Simulation summary

At the PET-OMat-S (machine-learned potential) level, Ga2AlAsSb2 (I-4m2) (-1% uniaxial strain along [110]) shows a lowest Γ-point phonon frequency excluding acoustic modes (imaginary reported as negative) of 27.79 cm^-1. At the r2SCAN level, Sr<sub>2</sub>PdTeO<sub>6</sub> (C2/m) shows a lowest Γ-point phonon frequency excluding acoustic modes (imaginary reported as negative) of 117.2 cm^-1, a κ<sub>l</sub>,avg (300 K) of 8.105 W/m·K and a mean phonon thermal conductivity κ<sub>ph</sub> at room temperature, excluding phonon-isotope scattering of 8.154 W/m·K. At the r2SCAN level, tetragonal SiS2 (I-42d) (-1.6% biaxial strain in the (110) plane) shows a lowest Γ-point phonon frequency excluding acoustic modes (imaginary reported as negative) of 124.9 cm^-1, a κ<sub>l</sub>,avg (300 K) of 14.75 W/m·K, a lattice contribution to the thermal conductivity normal to the c axis at room temperature of 13.42 W/m·K, a κ<sub>L</sub> along the c axis at room temperature of 17.42 W/m·K and a mean phonon thermal conductivity κ<sub>ph</sub> at room temperature, excluding phonon-isotope scattering of 15.04 W/m·K. At the optB88-vdW level, NbCo2Cu (Fm-3m) shows a lowest Γ-point phonon frequency excluding acoustic modes (imaginary reported as negative) of 200.7 cm^-1. At the r2SCAN level, SrAg<sub>2</sub>Ga (R-3m) (uniaxial strain ∥ [1-100]: -0.8%) shows a lowest Γ-point phonon frequency excluding acoustic modes (imaginary reported as negative) of 43.63 cm^-1. At the r2SCAN level, BaCdSn2Se4 (C2/m) (on the lattice of PbCdSn2Se4) shows a lowest Γ-point phonon frequency excluding acoustic modes (imaginary reported as negative) of 56.85 cm^-1. At the PET-MAD-S 1.6 (machine-learned potential) level, PbCdSe<sub>2</sub> (I-42d) shows a lowest Γ-point phonon frequency excluding acoustic modes (imaginary reported as negative) of 25.45 cm^-1. According to SevenNet-0 (machine-learned potential), WMo<sub>2</sub>AlC<sub>2</sub> (P6<sub>3</sub>/mmc) has a lowest Γ-point phonon frequency excluding acoustic modes (imaginary reported as negative) of 31.72 cm^-1. According to r2SCAN, CrCu<sub>3</sub>As<sub>2</sub> (P-4m2) has a lowest Γ-point phonon frequency excluding acoustic modes (imaginary reported as negative) of 60.76 cm^-1. At the HSE03 level, HfTiMnAu (P4mm) shows a lowest Γ-point phonon frequency excluding acoustic modes (imaginary reported as negative) of 90.25 cm^-1. At the r2SCAN level, Hg<sub>3</sub>Mg<sub>3</sub>Se<sub>5</sub>Te (P3m1) shows a lowest Γ-point phonon frequency excluding acoustic modes (imaginary reported as negative) of 16.25 cm^-1. According to PBEsol, AuAg2Sn (I-4m2) has a lowest Γ-point phonon frequency excluding acoustic modes (imaginary reported as negative) of 80.03 cm^-1. At the SevenNet-l3i5 (machine-learned potential) level, ThCr2Si2-type SrCo<sub>2</sub>Si<sub>2</sub> shows a lowest Γ-point phonon frequency excluding acoustic modes (imaginary reported as negative) of 133.0 cm^-1. At the r2SCAN level, LaNiPdAs<sub>2</sub> (I-4m2) ((110) biaxial strain, ε = +1.5%) shows a lowest Γ-point phonon frequency excluding acoustic modes (imaginary reported as negative) of -43.92 cm^-1. According to PET-OMat-S (machine-learned potential), V<sub>2</sub>Pd<sub>8</sub>NiRu (C2/m) (uniaxial strain ∥ [010]: +2.4%) has a lowest Γ-point phonon frequency excluding acoustic modes (imaginary reported as negative) of -65.06 cm^-1. According to HSEsol, 2H-CuAlO2 (P63/mmc) (+0.8% biaxial strain in the (10-10) plane) has a lowest Γ-point phonon frequency excluding acoustic modes (imaginary reported as negative) of 76.05 cm^-1. At the PBEsol level, Nb<sub>2</sub>CSb MAX phase shows a lowest Γ-point phonon frequency excluding acoustic modes (imaginary reported as negative) of 85.25 cm^-1. At the r2SCAN level, Cs<sub>2</sub>RbAsF<sub>6</sub> (Fm-3m) (uniaxial strain ∥ [110]: +1.6%) shows a lowest Γ-point phonon frequency excluding acoustic modes (imaginary reported as negative) of -78.19 cm^-1. According to r2SCAN, AuAg<sub>2</sub>Zn (P4/mmm) has a lowest Γ-point phonon frequency excluding acoustic modes (imaginary reported as negative) of 80.39 cm^-1. According to SOGGA, InGa<sub>3</sub>P<sub>2</sub>Sb<sub>2</sub> (R3m) (applied [11-20]–[1-100] shear of +3%) has a lowest Γ-point phonon frequency excluding acoustic modes (imaginary reported as negative) of 25.78 cm^-1. At the MACE-MPA-0 (machine-learned potential) level, Zr4CdGa (I422) shows a lowest Γ-point phonon frequency excluding acoustic modes (imaginary reported as negative) of 50.88 cm^-1. At the r2SCAN level, In4Ga2As3Sb3 (P3m1) (-0.5% uniaxial strain along [1-100]) shows a lowest Γ-point phonon frequency excluding acoustic modes (imaginary reported as negative) of 25.62 cm^-1. At the r2SCAN level, HfV2O4 (I41/amd) shows a lowest Γ-point phonon frequency excluding acoustic modes (imaginary reported as negative) of 39.46 cm^-1. According to rVV10, InGeCrF<sub>6</sub> (P3) has a lowest Γ-point phonon frequency excluding acoustic modes (imaginary reported as negative) of 53.42 cm^-1. At the PBEsol level, Ba<sub>4</sub>Mg<sub>2</sub>PdAuSn<sub>4</sub> (Imm2) shows a lowest Γ-point phonon frequency excluding acoustic modes (imaginary reported as negative) of 34.87 cm^-1. At the PET-MAD-S 1.6 (machine-learned potential) level, Sr3S2Se (P-3m1) shows a lowest Γ-point phonon frequency excluding acoustic modes (imaginary reported as negative) of 82.54 cm^-1, a κ<sub>l</sub>,avg (300 K) of 6.452 W/m·K, a lattice contribution to the thermal conductivity normal to the c axis at room temperature of 6.577 W/m·K, a κ<sub>L</sub> along the c axis at room temperature of 6.202 W/m·K and a mean phonon thermal conductivity κ<sub>ph</sub> at room temperature, excluding phonon-isotope scattering of 6.560 W/m·K. According to r2SCAN, GaAl2N3 (Imm2) (at 9 GPa) has a lowest Γ-point phonon frequency excluding acoustic modes (imaginary reported as negative) of 225.4 cm^-1, a κ<sub>l</sub>,avg (300 K) of 143.3 W/m·K and a mean phonon thermal conductivity κ<sub>ph</sub> at room temperature, excluding phonon-isotope scattering of 152.0 W/m·K. At the PBEsol level, a 2D form of TaS<sub>2</sub> shows a lowest Γ-point phonon frequency excluding acoustic modes (imaginary reported as negative) of 227.1 cm^-1. At the PET-OMat-S (machine-learned potential) level, MoPt<sub>2</sub> (Immm) ((100) biaxial strain, ε = -1.6%) shows a lowest Γ-point phonon frequency excluding acoustic modes (imaginary reported as negative) of 105.5 cm^-1. According to HSE06, InMnGaF<sub>6</sub> (P312) ((0001) in-plane biaxial strain of +3%, no out-of-plane cell relaxation) has a lowest Γ-point phonon frequency excluding acoustic modes (imaginary reported as negative) of 31.45 cm^-1. According to PBEsol, K<sub>3</sub>Sr<sub>3</sub>P<sub>2</sub>Sb (P-62m) has a lowest Γ-point phonon frequency excluding acoustic modes (imaginary reported as negative) of -75.94 cm^-1. At the rVV10 level, PtNO<sub>2</sub>F<sub>6</sub> (Cmmm) shows a lowest Γ-point phonon frequency excluding acoustic modes (imaginary reported as negative) of -26.02 cm^-1.